CuZnFe$_{4}$O$_{8}$ in #160 was studied in HSE, where its calculated band gap equals 2.03 eV.

W$_{5}$Nb in #123 was studied in r²SCAN, where its ρ equals 17.24 g cm⁻³, its average distance from each atom to its closest neighbor equals 2.755 angstrom, its lattice parameter a equals 3.187 angstrom, its unit-cell parameter c equals 9.601 angstrom and its ⟨d$_{NN}$⟩ (Nb site, 8-fold coordination) equals 2.789 angstrom.

Within PET-OMAD-S (machine-learned potential), CsRbSn$_{2}$O$_{3}$ in #166 is found to have a frequency of the lowest Γ-point optical mode (negative values denote imaginary frequencies) of 45.23 cm-1.

ThGe2 in Cmcm was studied in r²SCAN, where its formation enthalpy equals -0.65 eV atom⁻¹.